Calculated properties

compound & space group & method & calculated min. direct gap [eV] \\
\hline
Cs$_2$Pb$_2$O$_3$ & I2$_1$3, no. 199 & r2SCAN & 2.08 \\